Computed values

At the r²SCAN level, Pd4Pt3Ga (C2/m) shows a unit cell volume (16 atoms) of 238.6 Å³.

According to r²SCAN, ThIrAu (P4/nmm) has a conventional cell volume of 128.2 Å³ and a number of formula units Z of 2.

According to EAM (force field), intermetallic Ta₆Mo (C2/m) has a volume of the unit cell (14 atoms) of 246.8 Å³.

At the r2SCAN+SOC level, ZrTiN2 (R-3m) shows a unit cell volume (hexagonal axes) of 129.4 Å³, a number of formula units Z of 3 and a volume per atom of 10.78 Å³.

At the r²SCAN level, PbTaO3 (Pm-3m) shows a unit cell volume (5 atoms) of 66.61 Å³ and a volume per atom of 13.32 Å³.

At the GFN1-xTB (tight binding) level, the lead silicide PbSi₁₁ (P3m1) shows a cell volume V (Z = 1) of 280.3 Å³.

According to PET-OMat-S (machine-learned potential), ordered HgS₀.₇₅Te₀.₂₅ (P4̄m2) has a unit cell volume of 234.5 Å³ and a number of atoms in the cell of 8.

At the MACE-MPA-0 (machine-learned potential) level, Ti2Mn2NiRuAl2 (P-4m2) shows a unit cell volume of 107.2 Å³ and a number of atoms in the cell of 8.

According to GGA-PBE, intermetallic AcMg₃ (Fm3̄m) has a conventional cell volume of 460.5 Å³, a number of atoms in the cell of 16 and a volume per atom of 28.78 Å³.

According to r²SCAN, CsCl-type caesium bromide (Pm3̄m) has a unit cell volume of 80.92 Å³ and a number of formula units Z of 1.

According to r2SCAN+rVV10, intermetallic Mg₇Sn₄ (Immm) has a cell volume of 541.2 Å³ and a number of formula units Z of 2.

At the GGA-PBEsol level, rock-salt RbF (Fm-3m) shows a unit cell volume of 176.5 Å³ and a number of atoms in the cell of 8.

At the r²SCAN level, La8RuAg2N (P-1) shows a unit cell volume of 360.6 Å³, a number of formula units Z of 1 and a volume per atom of 30.05 Å³.

According to GGA-PBEsol, InB₄PSbAs₃ (P1) has a volume of the unit cell of 160.7 Å³, a number of formula units Z of 1 and a volume per atom of 16.07 Å³.

At the r2SCAN+rVV10 level, the potassium lithium cerium antimonide KLi₂CeSb₂ (P3̄m1) shows a cell volume of 170.2 Å³ and a number of atoms in the cell of 6.

According to GGA-PBEsol, the calcium magnesium titanium oxide CaMgTi₂O₆ (Pmn2₁) has a volume of the unit cell of 208.9 Å³, a number of atoms in the cell of 20 and a volume per atom of 10.44 Å³.

At the rigid-ion Morse (force field) level, Ca2ZnO3 (P-6m2) shows a cell volume of 182.3 Å³, a number of atoms in the cell of 12 and a volume per atom of 15.19 Å³.

At the r2SCAN+U+rVV10 level, the potassium manganese chloride KMn₂Cl₆ (C2/m) shows a unit-cell volume of 477.5 Å³ and a number of atoms in the cell of 18.

At the GGA-PBE level, Sc4Ni5Bi4 (P-43m) shows a unit-cell volume of 251.0 Å³ and a number of formula units Z of 1.

At the r²SCAN level, YTa(BF₄)₂F₆ (P422) shows a cell volume of 307.1 Å³, a number of formula units Z of 1 and a volume per atom of 17.06 Å³.

At the r²SCAN level, intermetallic NbWMo₄ (Cmm2) shows a cell volume V of 192.3 Å³, a number of formula units Z of 2 and a volume per atom of 16.03 Å³.

At the r²SCAN level, intermetallic ThPdSn (P6̄2m) shows a unit cell volume (Z = 3) of 212.7 Å³ and a volume per atom of 23.63 Å³.

At the r²SCAN level, intermetallic Fe₂CoPt₃Ni₂ (R3m) shows a cell volume (hexagonal axes, Z = 3) of 313.4 Å³ and a volume per atom of 13.06 Å³.

At the r2SCAN+rVV10 level, KPtSb2 (Cmcm) shows a unit cell volume of 434.7 Å³ and a number of formula units Z of 4.